DFT results

At the r²SCAN+rVV10 level, F9 Sc1 Sn3 (space group R3̄, #148) shows a static dielectric constant of 13.2.
At the r2SCAN meta-GGA level, Al4 Ni1 Sc1 Si2 (space group R3̄m, #166) shows a density of 3.24 g/cm³, a cohesive energy of 4.48 eV/atom and a states at Fermi level of 0.21 per eV per atom.
At the r²SCAN+rVV10 level, I2 In1 Tl1 (space group Pmma, #51) shows a density of 6.40 g/cm³, an energy above competing phases of 5 meV/atom and a cohesive energy of 2.59 eV/atom.
At the DFT (PBEsol) level, Pb2MgS2Se (space group P-3m1) shows a density of 6.773 g/cm³, a mean distance to the nearest neighbour of 2.831 Å, a lattice constant a of 4.036 Å, a lattice constant c of 10.11 Å and a mean distance from the Mg site to its 6 nearest neighbours of 2.693 Å.
According to GFN1-xTB (tight binding), SnSi4C5 (space group P3m1) (+1.5% uniaxial strain along [11-20]) has a volume of 11.8 Å³/atom.
According to GFN1-xTB (tight binding), B2 N1 P1 (space group P3m1, #156) has an elastic constant C13 of 80.11 GPa, an elastic constant C33 of 621.4 GPa, an elastic constant C44 of 149.1 GPa, a Poisson's ratio (Hill average) of 0.184, a Vickers hardness (empirical estimate) of 26.32 GPa and a longitudinal speed of sound in a polycrystal of 12.08 km/s.
At the PET-OMAD-S (machine-learned potential) level, a neutral antimony-on-tin antisite defect (Sb(Sn)) in NaCl-type tin antimonide (32-atom cell, Sb-rich) shows a formation energy of 0.06 eV.
According to r2SCAN meta-GGA, Ca1 F4 Sr1 (space group P4/nmm, #129) has a density of 3.87 g/cm³, an energy above competing phases of 33 meV/atom and a cohesive energy of 5.44 eV/atom.
At the DFT (PBEsol) level, VGeSi (space group I4mm) (on the lattice of WGeSi) shows a density of states within about 0.2 eV of the Fermi level of 0.442 states/eV per atom, a mean Fermi velocity of 4.785 10⁵ m/s, a Drude plasma energy (mean over directions) of 4.565 eV, a Drude plasma energy (in the basal plane) of 4.845 eV, a Drude plasma energy (along c) of 3.949 eV and a resistivity times mean free path, ρλ (mean over directions) of 12.43 10⁻¹⁶ Ω m².
At the r²SCAN+rVV10 level, As1 K1 Rb2 (space group Fm3̄m, #225) shows a formation energy of -0.38 eV/atom.
At the DFT (PBE) level, Cd2 Te3 Zn1 (space group I4̄m2, #119) shows a calculated band gap of 0.85 eV.
At the r2SCAN meta-GGA level, Ge1 S2 Sn1 (space group Pmc2₁, #26) shows a volume of 23.6 Å³/atom.
At the DFT-LDA level, As4 Br1 K1 O6 (space group P6/mmm, #191) (on the lattice of KAs4O6Cl) (remark: doubtful) shows a mean electron effective mass of 0.91 m_e.
At the PBE+D2 level, a sheet of NbS2 (two layers, parallel, S over Nb) shows a work function of 5.34 eV.
At the HSE06 hybrid DFT level, F3 Fr1 Mg1 (space group Pm3̄m, #221) shows a static dielectric constant of 11.4.
At the r2SCAN meta-GGA level, Cs2GaAlH4 (space group Amm2) shows a volume of 23.1 Å³/atom.